MgTi6N8 (Fm-3m) by r2SCAN -> density 4.80 g/cm³, energy above competing phases 111 meV/atom, cohesive energy 6.17 eV/atom, states at Fermi level 0.16 per eV per atom
amorphous Si40Al38B22 oxynitride with 17% N by r²SCAN+rVV10 (remark: a learned potential made the glass) -> density 2.553 g/cm³, Young's modulus 94.317 GPa, mean coordination of the cations 3.896, mean bond length 1.681 Å, formation energy -2.572 eV/atom
Sc7B10S2 (P-31m) by r2SCAN -> density 3.47 g/cm³, energy above competing phases 122 meV/atom, cohesive energy 6.09 eV/atom, states at Fermi level 0.27 per eV per atom
NaAlSiO4 (I-4) by HSE06 -> density 2.501 g/cm³, mean distance to the nearest neighbour 1.754 Å, lattice constant a 5.007 Å, lattice constant c 7.524 Å, mean distance from the O site to its 2 nearest neighbours 1.687 Å; vs observed: NaAlSiO4 (low nepheline, hexagonal, P63): density = 2.62 g/cm³ (293 K)
a-Ge0.34Te0.37Se0.29 by r²SCAN+rVV10 (remark: a learned potential made the glass) -> density 4.98 g/cm³
Co7Al (Fm-3m) by r2SCAN -> density 8.21 g/cm³, cohesive energy 4.65 eV/atom, states at Fermi level 0.72 per eV per atom
Be4O2(CON2) (Amm2) by r2SCAN -> density 2.87 g/cm³, energy above competing phases 110 meV/atom, cohesive energy 6.01 eV/atom
amorphous Fe63Si18B12Nb7 by r2SCAN (remark: a learned potential made the glass) -> density 6.95 g/cm³
Pd2LiCd5 (Cmmm) by r2SCAN -> density 9.096 g/cm³, mean distance to the nearest neighbour 2.890 Å, lattice constant a 5.996 Å, lattice constant b 7.883 Å, lattice constant c 6.040 Å, mean distance from the Li site to its 12 nearest neighbours 2.923 Å
AcGe3 (P63/mmc) by r2SCAN -> density 7.82 g/cm³, energy above competing phases 87 meV/atom, cohesive energy 4.24 eV/atom, states at Fermi level 0.41 per eV per atom
PdAg2Sn4 (C2/m) by r²SCAN+rVV10 -> density 8.33 g/cm³, energy above competing phases 93 meV/atom, cohesive energy 3.59 eV/atom, states at Fermi level 0.35 per eV per atom
a-Zr0.7Si0.3O2 by r²SCAN+rVV10 (remark: a learned potential made the glass) -> density 4.505 g/cm³, Young's modulus 107.124 GPa, mean coordination of the cations 5.675, mean bond length 2.024 Å, formation energy -3.416 eV/atom